Calculated properties

BaAu7Ge2 (space group #65); r2SCAN; bare intraband plasma frequency ħω_p: 4.08 eV; smallest eigenvalue of the unscreened plasma frequency tensor: 3.83 eV; −ε′/ε″ (633 nm): 0.31; solar absorptance αs (opaque): 44 %; daylight transmission at 10 nm thickness: 38 %; spectral extent of optical hyperbolicity: 0.00 eV
Sr3Pd3Zn8 (space group #71); r2SCAN; bare intraband plasma frequency ħω_p: 4.62 eV; smallest eigenvalue of the unscreened plasma frequency tensor: 3.55 eV; lowest plasmon energy ħω_pl: 10.84 eV; −ε′/ε″ (633 nm): 0.70; solar absorptance αs (opaque): 31 %; daylight transmission at 10 nm thickness: 33 %
Sr2PdPt3Si4 (space group #115); r2SCAN; bare intraband plasma frequency ħω_p: 4.71 eV; smallest eigenvalue of the unscreened plasma frequency tensor: 2.88 eV; lowest plasmon energy ħω_pl: 16.55 eV; −ε′/ε″ (633 nm): 0.77; solar absorptance αs (opaque): 34 %; daylight transmission at 10 nm thickness: 39 %
CuAgZnGa (space group #99); r2SCAN; bare intraband plasma frequency ħω_p: 8.45 eV; lowest plasmon energy ħω_pl: 13.03 eV; −ε′/ε″ (633 nm): 0.90; solar absorptance αs (opaque): 21 %; daylight transmission at 10 nm thickness: 17 %; spectral extent of optical hyperbolicity: 0.00 eV